First-principles data

Crystal, Space group, Theory, Result
LaAu5In, P4/nmm, DFT-r2SCAN, La 5d PDOS at E_F (states/eV/La atom) 0.91; La 4f PDOS at E_F (states/eV/La atom) 0.13; Au 5d PDOS at E_F (states/eV/Au atom) 0.079; In 5s PDOS at E_F (states/eV/In atom) 0.13; In 5p PDOS at E_F (states/eV/In atom) 0.44
MgNiO3, Pnma, r2SCAN+U, energy separation ΔE to the next valence band 0.00 eV